Simulation summary

We ran r²SCAN+rVV10 on Zn3Te2Se (Cc) and found that its total magnetic moment is 0.00 μB per formula unit.